First-principles data

| compound | symmetry | theory | electronic heat capacity coefficient γ [mJ/(mol K²)] |
|---|---|---|---|
| AgV | No. 51 | PBEsol+DMFT | 7.272 |